DFT results

WMnN2 (P6_3/mmc), tin at the tungsten position (SnW), 1/8 substitution
functional: optPBE-vdW
DOS near E_F (about ±0.4 eV): 0.451 states/eV per atom
spin polarization around the Fermi energy: -16.68 %
largest single-site spin moment (m_max): 2.147 μB

PbY6Ge3Si4 (P1), -4.5% equibiaxial strain in (001), other strain components zero
functional: PBEsol
DOS near E_F (about ±0.4 eV): 0.395 states/eV per atom
strain energy per atom: 68.38 meV atom⁻¹
⟨σ_∥⟩ (tension positive): -12.70 GPa

RuLa3 (Pnma), copper at the ruthenium position (CuRu), 1/8 substitution
functional: PBEsol
DOS near E_F (about ±0.4 eV): 1.156 states/eV per atom

Ga2Ni2MgLa (C2/m)
functional: r2SCAN
DOS near E_F (about ±0.4 eV): 0.578 states/eV per atom
maximum phonon frequency at Γ (simulation cell): 316.1 cm^-1

Al3TiSc12 (P4/mmm), lanthanum at the scandium position (LaSc) (site 1 of 5), 1/24 substitution
functional: r2SCAN+SOC
DOS near E_F (about ±0.4 eV): 1.241 states/eV per atom

Cr2B (I4/mcm)
functional: PBEsol
DOS near E_F (about ±0.4 eV): 0.821 states/eV per atom

NbTi3Si2 (Cmcm)
functional: PBEsol
DOS near E_F (about ±0.4 eV): 0.599 states/eV per atom

Al3RhRu2 (P4/mmm)
functional: HSE06
DOS near E_F (about ±0.4 eV): 0.410 states/eV per atom

AuNb4SiC2 (P-6m2), phosphorus at the carbon position (PC), 1/8 substitution
functional: HSE06
DOS near E_F (about ±0.4 eV): 0.374 states/eV per atom

AgAuPdSc (I-4m2), neutral scandium on the gold site (ScAu), cell size N_atoms = 32
functional: r2SCAN+SOC
DOS near E_F (about ±0.4 eV): 0.438 states/eV per atom

VMo2TaS8 (Pmm2)
functional: LDA
DOS near E_F (about ±0.4 eV): 0.532 states/eV per atom

Cr2W (Fd-3m)
functional: PBEsol
DOS near E_F (about ±0.4 eV): 1.298 states/eV per atom

Pd9Nb2Y (P4/mmm), tungsten at the niobium position (WNb), 1/8 substitution
functional: rMS-RPBEl
DOS near E_F (about ±0.4 eV): 0.871 states/eV per atom

SrAgAl6 (P4/mmm), Zn substituting for Ag, 1 in 4
functional: r2SCAN
DOS near E_F (about ±0.4 eV): 0.250 states/eV per atom

Bi4Y5La3As2Te2 (Cm)
functional: r2SCAN+D3(BJ)
DOS near E_F (about ±0.4 eV): 0.319 states/eV per atom

PbAgCs2Cl6 (I4/mmm), neutral lead vacancy (VPb), cell size N_atoms = 40
functional: BEEF-vdW
DOS near E_F (about ±0.4 eV): 0.192 states/eV per atom

In3Pd13 (Amm2), gallium at the indium position (GaIn) (next to 1 In and 11 Pd), 1/6 substitution
functional: HSE06
DOS near E_F (about ±0.4 eV): 0.471 states/eV per atom

AgLaPt2Al2 (P-3m1)
functional: r2SCAN
DOS near E_F (about ±0.4 eV): 0.445 states/eV per atom

MoRh2 (Pnma)
functional: PBEsol
DOS near E_F (about ±0.4 eV): 0.679 states/eV per atom

Pt2Co (Immm), ↑↓↑↓ spin order
functional: AM05
DOS near E_F (about ±0.4 eV): 1.286 states/eV per atom
largest single-site spin moment (m_max): 1.946 μB

Al3Pd (Pnma)
functional: r2SCAN
DOS near E_F (about ±0.4 eV): 0.263 states/eV per atom

Au (Im-3m)
functional: PBEsol
DOS near E_F (about ±0.4 eV): 0.277 states/eV per atom
elastic constant C11: 168.1 GPa
elastic constant C12: 178.2 GPa
elastic constant C44: 72.52 GPa

PdPt2Cr (P4/mmm), nickel at the chromium position (NiCr), 1/8 substitution
functional: r2SCAN
remark: doubtful
DOS near E_F (about ±0.4 eV): 1.205 states/eV per atom
total spin moment per cell: 23.48 μB

V2Mo2STe7 (P3m1), tantalum at the vanadium position (Ta_V) (6-fold site), 1/6 substitution
functional: HSE06
DOS near E_F (about ±0.4 eV): 0.265 states/eV per atom
spin polarization around the Fermi energy: 12.61 %
total spin moment per cell: 6.706 μB
largest single-site spin moment (m_max): 1.855 μB